Calculated properties

[PBEsol] (100) La₂Al₂Ge surface in Cmcm, 4.1 Å film (remark: doubtful: the cells may differ in a second way, such as a distortion that only some of them made, so their differences needn't come from the stated change): N(E) within ~0.2 eV of E_F = 0.812 states/eV per atom
[WC] Ce2Rh3Al in R-3m: N(E) within ~0.2 eV of E_F = 1.529 states/eV per atom
[LDA+SOC] UNi₄Zn in F4̄3m, +1.6% biaxial strain in the (001) plane: N(E) within ~0.2 eV of E_F = 1.241 states/eV per atom, energy difference ΔE with respect to the unstrained lattice = 4.978 meV per atom, mean biaxial stress (tension positive) = 3.773 GPa
[HSE06] SnGe₃ in P4̄m2: N(E) within ~0.2 eV of E_F = 0.012 states/eV per atom